Simulation summary

| Compound | Space group | Case | Method | Result |
|---|---|---|---|---|
| Mo8 Nb3 W1 | Immm, orthorhombic | - | DFT (r2SCAN) | ρλ along the worst axis 9.01 ×10⁻¹⁶ Ω m² |
| In1 Li1 Mo3 O8 | P3m1, trigonal | temperature: 300 K | r2SCAN+U | cubic anharmonicity of the forces at classical thermal amplitudes as a percentage of the harmonic term 12; four-phonon share of heat-carrying phonon scattering in per cent 2; off-diagonal contribution to lattice thermal conductivity in percent 2 |